When FeZr2 (I4/mcm) is calculated with r2SCAN, the electrons per atom (filled shells, Zr 4d) is 3.2, the band centre from the Fermi level (filled shells, Zr 4d) is -1.47 eV, the electrons per atom (filled shells, Fe 3d) is 6.8 and the band centre from the Fermi level (filled shells, Fe 3d) is -2.33 eV.

When Rh3NiY2As4 (P-4m2) is calculated with r2SCAN, the field gradient Vzz (Y) is 1.76 ×10²¹ V/m², the field gradient's asymmetry (Y) is 0.46, the field gradient Vzz (Ni) is -3.67 ×10²¹ V/m², the field gradient's asymmetry (Ni) is 0.00, the quadrupole coupling size (Ni) is 14.4 MHz and the highest NQR line (Ni) is 7.19 MHz.

We ran LDA on Mg2AgRbSb2 (P4mm) and found that its density of states within about 0.4 eV of the Fermi level is 0.205 states/eV per atom.

In experiments on Na2KSb (Fm-3m), the band gap is 1.0 eV. We ran HSE06 on Na2KSb (Fm-3m) and found that its theoretical least direct gap is 1.50 eV, its theoretical band gap with spin-orbit coupling is 1.31 eV and its theoretical least direct gap with spin-orbit coupling is 1.31 eV.

When WP6F18 (R-3) is calculated with r2SCAN+rVV10, the net moment is 0.00 μB/atom.

When Zr4MgSc2 (Cmmm) is calculated with r2SCAN, the volume is 23.9 Å³/atom.

When Sn2CdMgP4 (I-4) is calculated with AMSET without the carriers' screening of phonons (r2SCAN's bands fitted to HSE06's, with spin-orbit coupling), the mobility of holes at 600 K by AMSET is 40 cm²/(V s), the peak power factor with holes at 600 K by AMSET is 34.8 μW/(cm K²), the Seebeck coefficient with 10¹⁹ holes per cm³ at 600 K by AMSET is 441 μV/K, the peak figure of merit with holes at 600 K for an assumed lattice is 1.03, the mobility of holes at 600 K by AMSET along the second-best axis is 39 cm²/(V s) and the rate at which polar phonons scatter holes in the pure crystal at 600 K is 63.3 per ps.

When the (0001) surface plane of ZnAuZr (P6_3/mmc) is calculated with r2SCAN, the surface energy is 1.41 J/m2.

We ran r2SCAN on NiCo2Ta (R-3m) (remark: the magnetic order is undecided) and found that its largest atomic moment is 0.70 μB, its magnetisation is 0.24 T, its size of the spin polarisation at Fermi level is 68 % and its lead of parallel spins over the best other order is 1 meV per magnetic atom.

We ran r2SCAN on TiH2S (R3m) and found that its volume is 9.3 Å³/atom.

When OsCa2O6 (P4_2/mnm) is calculated with r2SCAN, the mean electron mass is 1.80 m_e.

We ran r2SCAN+rVV10 shifted to the HSE06 gap on Mg2K3Br7 (Cmmm) and found that its refractive index at 589 nm (along a) is 1.77, its refractive index at 589 nm (along b) is 1.77 and its refractive index at 589 nm (along c) is 1.78.